* NiHfON (#11): r2SCAN meta-GGA B0 183 GPa
* LaMnFeSi2 (#119): r2SCAN meta-GGA mean Bader atomic volume of lanthanum 20.7 Å³, mean Bader atomic volume of manganese 13.5 Å³, mean Bader atomic volume of iron 14.4 Å³, mean Bader atomic volume of silicon 19.9 Å³
* ordered Ba0.2Ca0.8Te (#12), electrons as charge carriers: HSE06 with spin–orbit coupling Seebeck coefficient at 600 K and a carrier concentration of 1e+18 cm⁻³ -571 μV/K, Seebeck coefficient at 600 K and a carrier concentration of 1e+19 cm⁻³ -374 μV/K, Seebeck coefficient at 600 K and a carrier concentration of 1e+20 cm⁻³ -187 μV/K, Seebeck coefficient at 600 K and a carrier concentration of 1e+21 cm⁻³ -50 μV/K
* RbCd3ZnPAs2 (#25), on the lattice of RbMg3ZnPAs2: r2SCANh calculated band gap 1.03 eV